crystal; symmetry; method; total solar absorptance of a smooth, flat surface [%]; visible light transmittance of a film 200 nm thick [%]; plasmonic quality factor −ε_1/ε_2 at 555 nm; reflectance at 555 nm [%]
Co2Ga4Mn; P4/mmm, No. 123; r²SCAN; 45; 0.00; 0.00; 55